First-principles data

ZrMn$_{5}$Al (Pnma) by r²SCAN => formation energy -0.10 eV per atom
ZrNbO$_{4}$F (P222$_{1}$) by r²SCAN => formation energy -3.34 eV per atom
Sr3CaPd2 (C2/m) by r2SCAN+rVV10 => formation energy -0.43 eV per atom
C$_{18}$H$_{32}$CdN$_{6}$O$_{8}$ (C2) by r2SCAN+rVV10 => formation energy -0.42 eV per atom
Re$_{2}$MoTe$_{6}$ (C2/m) by rev-vdW-DF2 (remark: doubtful: two programs disagree under rev-vdW-DF2) => formation energy 0.03 eV per atom